Simulation summary

HSE06 with spin–orbit coupling predicts that mobile electrons in rock-salt ZrC has a maximum power factor divided by relaxation time at 300 K of 1.9 ×10¹⁰ W/(m K² s), a maximum power factor divided by relaxation time at 600 K of 6.9 ×10¹⁰ W/(m K² s) and a maximum power factor divided by relaxation time at 900 K of 14 ×10¹⁰ W/(m K² s).

r²SCAN+rVV10 gives amorphous Sn72W18Si10 oxide (remark: a learned potential made the glass) a κ_min (Cahill-Pohl, 300 K) of 0.84 W m-1 K-1, a high-temperature minimum thermal conductivity (Cahill model) of 0.91 W m-1 K-1, a speed of sound (longitudinal) of 4.50 km s⁻¹ and a shear sound velocity of 2.41 km s⁻¹.

HSE06+D3 gives (C5H6N5)2Cl2·H2O (space group P2/c) a calculated band gap Eg of 4.5 eV.

r2SCAN predicts that AcP2O6Cl (space group C2/c) has a me*[001] of 0.69 m0, an a-axis electron effective mass of 0.88 m0 and an effective mass of electrons along the crystallographic b axis of 3.1 m0.

r2SCAN predicts that Sr5Sn2 (space group Ibam) has a nearest-neighbour Sr–Sn distance of 3.43 Å and a nearest-neighbour spacing d(Sr–Sr) of 3.70 Å.

r2SCAN predicts that SrMgSF2 (space group P4mm) has an energy above hull (E_hull) of 78 meV/atom, a cohesive energy of the solid of 4.85 eV/atom and a D_calc of 3.46 g/cm3.

r2SCAN gives CuGa2 (space group I4/mcm) a real permittivity ε′ at 633 nm of -17 and an imaginary permittivity ε″ at 633 nm of 31.

PBEsol gives the (10-12) face of Ni2TaSi (space group P63/mmc) (ISPIN = 1) a γ_surf of 2.8 J m-2.

r²SCAN+rVV10 predicts that the (101) surface of YAgTe2 (space group P-421m) (ending in Te over AgTe, from the bulk band edges) has a surface EA of 4.2 eV.

PBEsol predicts that CrTi2MoN4 (space group R3m) has a calculated band gap Eg of 0.0 eV.

r²SCAN with spin–orbit coupling gives mobile electrons in ordered InAs0.75P0.25 (space group P-43m) (remark: The undoped crystal's own electrons and holes change the coefficient by 10 μV/K or more up to 10¹⁸ per cm³ at 900 K, and the second set's often at heavier doping and lower temperature too. Those values hang on the gap, and on giving electrons and holes the same relaxation time. r2SCAN usually makes a gap too narrow. HSE06 gives these bands a gap of 0.57 eV) a maximum power factor divided by relaxation time at 300 K of 0.59 ×10¹⁰ W/(m K² s), a maximum power factor divided by relaxation time at 600 K of 1.7 ×10¹⁰ W/(m K² s) and a maximum power factor divided by relaxation time at 900 K of 3.4 ×10¹⁰ W/(m K² s).

r²SCAN+U predicts that V2O3 (space group P-1) has a modulus of elasticity in shear of 74.9 GPa, a Young's modulus of 199 GPa, a negative ratio of transverse to axial strain of 0.33, a D_calc of 4.79 g/cm3, a bulk modulus −V(∂P/∂V) of 190 GPa and a universal anisotropic index of 0.48. When V2O3 (corundum, R-3c) is measured, the density is 4.87 g/cm³ (given as specific gravity). When V2O3 (α-Al2O3 type (trigonal), R-3c) is measured, the shear modulus is 80.18 GPa (single crystal, 273 K, Hill average, ultrasonic pulse), the Poisson's ratio is 0.294 (single crystal, 298 K, Hill average, ultrasonic pulse) and the bulk modulus is 167.82 GPa (single crystal, 298 K, isothermal, Hill average, ultrasonic pulse).